First-principles data

NaNGeO (R3m) | MACE-MPA-0 (machine-learned potential) (remark: without LO-TO splitting) | highest zone-center phonon frequency 879 cm⁻¹